Q: What does r2SCAN, quasi-harmonic to first order, at constant pressure, with the electrons' part, if any give for MnPt7 in Fm-3m, cubic?
A: The Cp(300 K) from r2SCAN is 204.0 J/(mol K).

Task: estimate the r2SCAN, quasi-harmonic to first order, at constant pressure, with the electrons' part, if any result for ScCo2B2 in I4/mmm, tetragonal.
Answer: Cp(300 K) from r2SCAN 100.0 J/(mol K)

Q: What does r2SCAN, quasi-harmonic to first order, at constant pressure, with the electrons' part, if any give for Li6BeO4 in C2/c, monoclinic?
A: The Cp(300 K) from r2SCAN is 191 J/(mol K).

Task: estimate the r2SCAN, quasi-harmonic to first order, at constant pressure, with the electrons' part, if any result for Co7NiSi16 in Fm-3m, cubic.
Answer: Cp(300 K) from r2SCAN 516 J/(mol K)